With r²SCAN, we obtain for corundum-type iridium(III) oxide a volume of the unit cell (hexagonal axes) of 330.0 Å³ and a number of atoms in the cell of 30.
Calculations on GeF4 in C2/c with HSE06+D3 (remark: doubtful: two programs disagree under rVV10) yield a volume of the unit cell (Z = 4) of 313.2 Å³.
Calculations on Ta4MoSe10 in R3m with rVV10 yield a volume of the unit cell (hexagonal axes) of 1013 Å³, a number of formula units Z of 3 and a volume per atom of 22.50 Å³.
With HSEsol, we obtain for MgZr3Pt2CuAl2 in Amm2 a volume of the unit cell of 312.6 Å³ and a number of formula units Z of 2.
With GGA-PBEsol, we obtain for Sc2InS in R-3m a volume of the unit cell (hexagonal axes) of 242.5 Å³ and a number of formula units Z of 3.
Calculations on CsAu in P63/mmc with r²SCAN yield a volume of the unit cell (4 atoms) of 239.5 Å³.
With PET-OMat-S (machine-learned potential), we obtain for CaBiI in Fmmm a volume of the unit cell (Z = 8) of 838.5 Å³.
With GGA-PBEsol, we obtain for In11S16 in R-3m a volume of the unit cell (hexagonal axes) of 1884 Å³ and a number of formula units Z of 3.
Calculations on C4H16Cl6N2Pt in Immm with MACE-MPA-0+D3(BJ) (machine-learned potential) yield a volume of the unit cell of 787.9 Å³ and a number of atoms in the cell of 58.
With WC, we obtain for WGa2 in R-3m a volume of the unit cell (hexagonal axes) of 300.2 Å³ and a number of formula units Z of 6.
With PET-OMat-S (machine-learned potential), we obtain for Sn3C5 in P-43m a volume of the unit cell (8 atoms) of 105.0 Å³.
Calculations on CuHgSBr in Pmma with r2SCAN+rVV10 yield a volume of the unit cell of 375.7 Å³ and a number of atoms in the cell of 16.